[PET-OMat-S (machine-learned potential)] Ni₃Pt₃Co (R3m, #160): elastic constant C44 = 68.74 GPa, Poisson's ratio (Hill average) = 0.319, longitudinal speed of sound in a polycrystal = 4.742 km/s, transverse speed of sound in a polycrystal = 2.443 km/s, elastic Debye temperature = 344.6 K